monoclinic Cs4NaSnWO3F9 (P21/m) was studied in evGW0 from r²SCAN, where its Eg^dir (evGW₀) equals 7.28 eV.